We ran PBEsol on trigonal Co4Nb2O9 (P-3c1) and found that its cell volume (Z = 2) is 306.0 Å³ and its volume per atom is 10.20 Å³.

When monoclinic Zr3Nb2N5 (C2/m) is calculated with PBEsol, the cell volume is 225.3 Å³ and the number of atoms in the cell is 20.

When orthorhombic Mo2Ni3Pt3 (Immm) is calculated with r2SCAN, the cell volume (Z = 2) is 217.4 Å³.

When Ti2InGa (P4/mmm) is calculated with PBEsol, the cell volume (4 atoms) is 67.03 Å³ and the volume per atom is 16.76 Å³.

When La3Ag3Si2Ge (P-6) is calculated with r2SCAN, the cell volume is 207.6 Å³ and the number of atoms in the cell is 9.

We ran r2SCAN+rVV10 on rhombohedral Te (R-3m) and found that its cell volume (hexagonal axes, 3 atoms) is 95.58 Å³.

We ran r2SCAN+rVV10 on Tm2Te5 (Cmcm) and found that its cell volume (Z = 4) is 803.9 Å³.

When NiPd7Cu2 (Amm2) is calculated with PBEsol, the cell volume is 271.8 Å³ and the number of atoms in the cell is 20.

We ran r2SCAN on trigonal BaNiAlSi2 (P3m1) and found that its cell volume is 104.8 Å³ and its number of formula units Z is 1.

When tetragonal Ba2SrTlO (P4/mmm) is calculated with MS-PBEl, the cell volume (Z = 1) is 161.4 Å³.

We ran r2SCAN+rVV10 on Mo3B2S9 (P-62m) and found that its cell volume is 254.0 Å³, its number of atoms in the cell is 14 and its volume per atom is 18.14 Å³.

We ran r2SCAN on tetragonal Cs4Na4PoTe3 (I4mm) and found that its cell volume is 992.0 Å³ and its number of formula units Z is 2.

When orthorhombic SnGeSi2O8 (Immm) is calculated with rigid-ion Morse (force field), the cell volume is 227.5 Å³, the number of formula units Z is 2 and the volume per atom is 9.480 Å³.

When Ba2Cu2S3 (C2/m) is calculated with r2SCAN+rVV10, the cell volume is 355.5 Å³ and the number of atoms in the cell is 14.

We ran SCAN+rVV10 on trigonal TaReS3Se (P3m1) and found that its cell volume (6 atoms) is 116.2 Å³.

We ran r2SCAN+rVV10 on monoclinic Bi31MoAs16SeS31 (Pm) and found that its cell volume is 2052 Å³ and its number of formula units Z is 1.

When monoclinic Ga4NAs3 (Cm) is calculated with GFN1-xTB (tight binding), the cell volume is 333.2 Å³, the number of atoms in the cell is 16 and the volume per atom is 20.82 Å³.

When rhombohedral LiSc4Ir2 (R-3m) is calculated with HSE03, the cell volume (hexagonal axes, Z = 3) is 401.4 Å³.

We ran HSE06+D3 on monoclinic SnPtS2Se2 (C2/m) and found that its cell volume (24 atoms) is 539.1 Å³.

We ran PET-OMAD-S (machine-learned potential) on Cd8La2LiZn (Pmm2) and found that its cell volume (12 atoms) is 268.9 Å³.

When SrBrI (P4/nmm) is calculated with r2SCAN, the cell volume is 210.9 Å³ and the number of atoms in the cell is 6.

When trigonal PdCuSn2 (P3m1) is calculated with MACE-MPA-0 (machine-learned potential), the cell volume (Z = 3) is 241.1 Å³ and the volume per atom is 20.09 Å³.

We ran revPBE+D3 on MgI2 (R-3m) and found that its cell volume (hexagonal axes) is 313.2 Å³ and its number of formula units Z is 3.

When TiTaCoAl3 (Amm2) is calculated with PBEsol, the cell volume is 175.3 Å³, the number of formula units Z is 2 and the volume per atom is 14.61 Å³.